Calculated properties

r2SCAN gives Mg5Au4 (space group #193) a Mg–Au nearest-neighbor distance of 2.68 angstrom and a dNN(Mg–Mg) of 2.85 angstrom.
r2SCAN+rVV10 gives Tl2HfBr4F2 (space group C2/m) a Hf–F nearest-neighbor distance of 1.96 angstrom, a Hf–Br nearest-neighbor distance of 2.63 angstrom and a Tl–F nearest-neighbor distance of 2.89 angstrom.
r2SCAN+rVV10 predicts that PdIrBr6 (space group #12) has an Ir–Br nearest-neighbor distance of 2.45 angstrom and a Pd–Br nearest-neighbor distance of 2.45 angstrom.
r2SCAN gives SrCa2AuN (space group #123) a Ca–N nearest-neighbor distance of 2.39 angstrom, a Sr–N nearest-neighbor distance of 2.61 angstrom and a Sr–Au nearest-neighbor distance of 3.39 angstrom.
r2SCAN+U predicts that BiFePaO5 (space group #15) has a Fe–O nearest-neighbor distance of 1.92 angstrom, a Pa–O nearest-neighbor distance of 2.17 angstrom and a Bi–O nearest-neighbor distance of 2.37 angstrom.
r2SCAN predicts that PbSc2NpO8 (space group Cmmm) has a Np–O nearest-neighbor distance of 2.02 angstrom, a Pb–O nearest-neighbor distance of 2.07 angstrom and a Sc–O nearest-neighbor distance of 2.09 angstrom.
r2SCAN+rVV10 gives NbAsSe5 (space group #11) a dNN(Se–Se) of 2.35 angstrom, an As–Se nearest-neighbor distance of 2.49 angstrom and a Nb–Se nearest-neighbor distance of 2.64 angstrom.
r2SCAN gives Ca2Rh4AuSb3 (space group #115) a Rh–Sb nearest-neighbor distance of 2.51 angstrom, a Rh–Au nearest-neighbor distance of 2.66 angstrom and a Ca–Rh nearest-neighbor distance of 3.25 angstrom.
r2SCAN predicts that Ti2As (space group #139) has a dNN(Ti–Ti) of 2.60 angstrom and a Ti–As nearest-neighbor distance of 2.61 angstrom.
r2SCAN predicts that Ba2Ag3Ga4Sn (space group #115) has an Ag–Ga nearest-neighbor distance of 2.68 angstrom, a Ga–Sn nearest-neighbor distance of 2.81 angstrom and a Ba–Ga nearest-neighbor distance of 3.50 angstrom.
r2SCAN gives Nb6MoRu5 (space group #71) a Nb–Ru nearest-neighbor distance of 2.69 angstrom and a Nb–Mo nearest-neighbor distance of 2.71 angstrom.
r2SCAN predicts that BaCu2In5 (space group #71) has a Cu–In nearest-neighbor distance of 2.60 angstrom and a Ba–Cu nearest-neighbor distance of 3.62 angstrom.